When amorphous SiO2/largely crystalline HfO2 with an oxide layer of 75% Pb and 25% Ce is calculated with r²SCAN with HSE06's opening (remark: a learned potential made the glass), the calculated electronic band gap of the slab model is 2.640 eV.
When a-SiO2/largely crystalline HfO2 with a layer of (Y,Gd)Ox, Y:Gd = 75:25 is calculated with r²SCAN with HSE06's opening (remark: a learned potential made the glass; 4f levels left out), the calculated electronic band gap of the slab model is 5.095 eV.
When a-SiO2/largely crystalline HfO2 with a layer of (Ge,Y)Ox, Ge:Y = 75:25 is calculated with r²SCAN with HSE06's opening (remark: a learned potential made the glass), the calculated electronic band gap of the slab model is 4.849 eV.